Calculated properties

r2SCAN meta-GGA run on GaCr2Ta (space group P4/mmm, tetragonal) (remark: another spin order may be lower) finished: total spin moment = 3.84 μB/formula unit